r2SCAN meta-GGA gives HfNi4Zn (space group F-43m) a unscreened plasma energy of free electrons of 3.55 eV, a lowest plasmon of 14.30 eV, a plasmonic quality −ε1/ε2 at 633 nm of 0.44, a sunlight absorbed by an opaque piece of 37 %, a daylight through a 10 nm film of 29 % and a mean interband ε2 from 800 to 2500 nm of 58.
r2SCAN meta-GGA predicts that Cu2GeS2Se2Zn (space group Pmn21) has a mean electronic permittivity of 8.70.
r2SCAN meta-GGA predicts that AgCaCu2In3Y2 (space group Amm2) has a nearest neighbours (Cu–In) of 2.79 Å, a nearest neighbours (Ag–In) of 2.84 Å, a nearest neighbours (Y–Cu) of 3.00 Å and a nearest neighbours (Ca–Cu) of 3.07 Å.
r²SCAN + SOC gives CsGa3S5 (space group P21/c) a valence spin splitting of 0.00 meV, a valence spin splitting coefficient α of 0.00 eV Å, a conduction spin splitting of 0.00 meV and a conduction spin splitting coefficient α of 0.00 eV Å.
r2SCAN meta-GGA predicts that the (2 0 -1) Pd2RhTe4 surface (space group C2/m) (Te termination above Pd) has a work function of 4.84 eV.
r²SCAN+rVV10 predicts that CuIn3Na4S12Sc2Zr (space group P21/m) has a computed band gap of 1.24 eV.
r2SCAN meta-GGA gives In8Mg4Pd3 (space group P-4m2) a nearest neighbours (Pd–In) of 2.72 Å, a nearest neighbours (Mg–Pd) of 2.74 Å and a nearest neighbours (In–In) of 3.19 Å.
r2SCAN meta-GGA predicts that Cs4IrO4 (space group C2/m) (at a temperature of 300 K) has a lattice thermal conductivity of 0.96 W/(m K), an isotopically pure lattice thermal conductivity of 0.97 W/(m K), a lattice thermal conductivity in 100 nm grains of 0.83 W/(m K), a lattice thermal diffusivity of 0.65 mm²/s, an isochoric heat capacity of 1.48 MJ/(m³ K) and a heat capacity weighted anharmonic linewidth percent of frequency of 5.1.
r²SCAN+rVV10 predicts that AgZn5 (space group Cmmm) has a density of states within about 0.2 eV of the Fermi level of 0.268 states/eV per atom.
r2SCAN meta-GGA predicts that CuNiSb2 (space group P-3m1) has a plasma energy of 6.2 eV, a root mean square Fermi speed of 0.88 ×10⁶ m/s, a states of both spins at Fermi level of 0.35 per eV per atom, an electron phonon coupling lambda of 0.31, a transport electron phonon coupling of 0.32 and a phonon energy below which half of the transport coupling lies of 14 meV.
r2SCAN meta-GGA predicts that Li2NiP2 (space group P4/mbm) has a colour CIELAB (L*) of 61, a colour CIELAB (a*) of 0.00, a colour CIELAB (b*) of -10 and a colour CIELAB (C*) of 10.
r2SCAN meta-GGA predicts that CaSiZn2 (space group R-3m) has a volume of 20.0 Å³ per atom.
r2SCAN meta-GGA predicts that PtRh3Zn4 (space group R-3m) has a width of hyperbolic range of 0.00 eV and a mean interband ε2 from 800 to 2500 nm of 15.
HSE06+D3(BJ) gives C10F8 (space group P21/c) (at 1 GPa) (remark: without LO-TO splitting) a top optical phonon of 1732 cm⁻¹.
r2SCAN meta-GGA gives the (0001) Hf4NaP7U2 surface (space group P-6m2) a work function of 1.71 eV.
r2SCAN meta-GGA predicts that La3N6TaY2 (space group C2/m) has a bulk modulus of 168 GPa.
r2SCAN meta-GGA predicts that GaGe3Ti2 (space group Amm2) has a volume of 15.9 Å³ per atom.
r2SCAN meta-GGA predicts that Ga2InSc (space group P4/mmm) has a states at the Fermi level per eV per atom of its element (Sc 3d) of 0.53, a states at the Fermi level per eV per atom of its element (In 5s) of 0.072, a states at the Fermi level per eV per atom of its element (In 5p) of 0.19, a states at the Fermi level per eV per atom of its element (Ga 4s) of 0.11 and a states at the Fermi level per eV per atom of its element (Ga 4p) of 0.22.
GFN1-xTB (tight binding) gives Al3AsInP2Sb (space group P1) a shear modulus (Hill average) of 24.04 GPa, a Young's modulus (Hill average) of 52.74 GPa, a highest zone-centre vibration of the computed cell of 458.8 cm⁻¹, an energy of mixing from In4P2AsSb and Al4P2AsSb in the I-4 structure of -213.2 meV/atom, a Poisson's ratio (Hill average) of 0.097 and a Vickers hardness (empirical estimate) of 3.630 GPa.
r²SCAN + SOC gives V3Co4Zn (space group P4/mmm) a spin magnetisation of 0.61 T.
r2SCAN meta-GGA predicts that Cu2In2NiPtZr2 (space group P-4m2) has a quadrupole coupling size (Ni) of 0.925 MHz, a highest NQR line (Ni) of 0.462 MHz, a field gradient Vzz (In) of -1.34 ×10²¹ V/m², a field gradient's asymmetry (In) of 0.89, a quadrupole coupling size (In) of 25.1 MHz and a highest NQR line (In) of 3.90 MHz.
r²SCAN + SOC gives SVPO (Ag2VO2(PO4)) (space group C2/m) (remark: The holes are so heavy that they may hop rather than move in bands, which the calculation assumes) a undoped Seebeck coefficient (best conducting, 900 K) of -891 μV/K, a undoped Seebeck coefficient (second, 900 K) of 945 μV/K and a undoped Seebeck coefficient (third, 900 K) of 414 μV/K.
r²SCAN + SOC predicts that electrons in MgZnPtO4 (space group Imma) has a highest power factor over relaxation time (with a coefficient of at least 100 microvolt per K, 300 K) of 11 ×10¹⁰ W/(m K² s).
r²SCAN+rVV10 gives Cs3Cu2P2Rb (space group Pm) a mean Bader charge (Cs) of 0.68 e, a mean Bader charge (Rb) of 0.73 e, a mean Bader charge (Cu) of -0.08 e and a mean Bader charge (P) of -1.30 e.